DFT results

TiCu2 in Cmcm by r2SCAN => ΔH_f -0.13 eV/atom
tetragonal Ga2CuAsSe2 in I-4m2 by r2SCAN => ΔH_f -0.52 eV/atom